{"compound": "CuZn3InS5", "space_group": "P1", "system": "Cu antisite on the Zn site (CuZn), site 1a at 0.99 0.4 0.79, in the growth that favours it most", "method": "r2SCAN with HSE06 band edges", "remark": "further charges may be stable", "formation energy with Fermi level in mid gap [eV]": -0.05}
{"compound": "LaSi2P6", "space_group": "Cmc2_1", "system": "La vacancy (VLa), site 4a at 0 0.31 0.98, in the growth that favours it most", "method": "r2SCAN with HSE06 band edges", "remark": "further charges may be stable", "formation energy with Fermi level in mid gap [eV]": 2.10}
{"compound": "SrHfSi3O9", "space_group": "P-6c2", "system": "O vacancy (VO), site 6k at 0.42 0.29 0.25, in the growth that favours it most", "method": "r2SCAN with HSE06 band edges", "remark": "further charges may be stable", "formation energy with Fermi level in mid gap [eV]": 1.18}
{"compound": "zinc-blende AlN", "system": "Al antisite on the N site (AlN), in the growth that favours it most", "method": "r2SCAN with HSE06 band edges", "remark": "further charges may be stable", "formation energy with Fermi level in mid gap [eV]": 6.06}
{"compound": "Bi3InO6", "space_group": "R-3", "system": "Bi antisite on the In site (BiIn), site 3b at 0 0 0.5, in the growth that favours it most", "method": "r2SCAN with HSE06 band edges", "remark": "further charges may be stable", "formation energy with Fermi level in mid gap [eV]": 0.07}
{"compound": "Ba2InSbSe5", "space_group": "Cmc2_1", "system": "In vacancy (VIn), in the growth that favours it most", "method": "r2SCAN+rVV10 with HSE06 band edges", "remark": "further charges may be stable; By its imaginary polar vibration the perfect crystal would distort at 0 K, and these numbers are for the undistorted form", "formation energy with Fermi level in mid gap [eV]": 0.55}
{"compound": "NaRhZrO4", "space_group": "Imma", "system": "Er substitutional on Na (ErNa), in the growth that favours it most", "method": "r2SCAN with HSE06 band edges", "remark": "further charges may be stable", "formation energy with Fermi level in mid gap [eV]": 1.77}
{"compound": "Bi7Ta3O18", "space_group": "P1", "system": "interstitial H, in the growth that favours it most", "method": "r2SCAN with HSE06 band edges", "formation energy with Fermi level in mid gap [eV]": 0.47}
{"compound": "YZnAsO", "space_group": "P4/nmm", "system": "interstitial H atom (H_i), in the growth that favours it most", "method": "r2SCAN with HSE06 band edges", "formation energy with Fermi level in mid gap [eV]": 1.79}
{"compound": "cristobalite-like GeSe2", "space_group": "I-42d", "system": "N on Se's site, in the growth that favours it most", "method": "r2SCAN+rVV10 with HSE06 band edges", "remark": "further charges may be stable", "formation energy with Fermi level in mid gap [eV]": 2.38}
{"compound": "4H-Ge", "space_group": "P63/mmc", "system": "In on Ge's site, site 4f at 1/3 2/3 0.16, in the growth that favours it most", "method": "r2SCAN with HSE06 band edges", "formation energy with Fermi level in mid gap [eV]": 0.41}
{"compound": "anatase (TiO2)", "system": "Bi substitutional on Ti (BiTi), in the growth that favours it most", "method": "r2SCAN with HSE06 band edges", "formation energy with Fermi level in mid gap [eV]": 1.74}
{"compound": "BaAs2", "space_group": "Pc", "system": "Si substitutional on As (SiAs), site 2a at 0.11 0.49 0.24, in the growth that favours it most", "method": "r2SCAN+rVV10 with HSE06 band edges", "formation energy with Fermi level in mid gap [eV]": 1.34}
{"compound": "ordered CdGe0.5Si0.5P2", "space_group": "I-4", "system": "Sm substitutional on Cd (SmCd), site 2c at 0 0.5 0.25, in the growth that favours it most", "method": "r2SCAN with HSE06 band edges", "formation energy with Fermi level in mid gap [eV]": 1.89}
{"compound": "wurtzite GaN", "space_group": "P63mc", "system": "Si on Ga's site, in the growth that favours it most", "method": "r2SCAN with HSE06 band edges", "remark": "further charges may be stable", "formation energy with Fermi level in mid gap [eV]": -0.54}
{"compound": "CdGeAsP", "space_group": "Cc", "system": "Ni substitutional on Ge (NiGe), in the growth that favours it most", "method": "r2SCAN with HSE06 band edges", "formation energy with Fermi level in mid gap [eV]": 1.93}
{"compound": "Hf2RhIrAs2", "space_group": "Pm", "system": "Si on As's site, site 1b at 0.62 0.5 0.38, in the growth that favours it most", "method": "r2SCAN with HSE06 band edges", "formation energy with Fermi level in mid gap [eV]": 0.55}
{"compound": "Sr4Cu2O7", "space_group": "P21/c", "system": "interstitial H, in equilibrium with the phases into which the crystal would decompose", "method": "r2SCAN with HSE06 band edges", "formation energy with Fermi level in mid gap [eV]": 0.56}
{"compound": "KZn2(BO3)Cl2", "space_group": "R32", "system": "Cl vacancy (VCl), in the growth that favours it most", "method": "r2SCAN with HSE06 band edges", "formation energy with Fermi level in mid gap [eV]": 0.60}
{"compound": "ordered Mg0.5Zn0.5Se", "space_group": "Cm", "system": "vanadium substitutional on Mg, site 2a at 0.25 0 0.74, in the growth that favours it most", "method": "r2SCAN+rVV10 with HSE06 band edges", "formation energy with Fermi level in mid gap [eV]": 1.02}
{"compound": "Sr3MoO6", "space_group": "P21/c", "system": "O vacancy, site 4e at 0.18 0.05 0.28, in the growth that favours it most", "method": "r2SCAN with HSE06 band edges", "remark": "further charges may be stable; From another starting structure this defect rearranged the whole cell, so a lower form exists, its energies are upper limits, and its levels may be wrong", "formation energy with Fermi level in mid gap [eV]": -1.36}
{"compound": "AgCuAl2Se4", "space_group": "I-42m", "system": "Se vacancy (VSe), in the growth that favours it most", "method": "r2SCAN with HSE06 band edges", "formation energy with Fermi level in mid gap [eV]": 2.08}
{"compound": "ordered CuGa0.5Al0.5Se2", "space_group": "I-42m", "system": "Ga antisite on the Cu site (GaCu), in the growth that favours it most", "method": "r2SCAN with HSE06 band edges", "remark": "further charges may be stable", "formation energy with Fermi level in mid gap [eV]": 1.18}
{"compound": "ordered Mg0.125Zn0.875O", "space_group": "Cm", "system": "interstitial O (O_i), in the growth that favours it most", "method": "r2SCAN with HSE06 band edges", "remark": "further charges may be stable", "formation energy with Fermi level in mid gap [eV]": 2.94}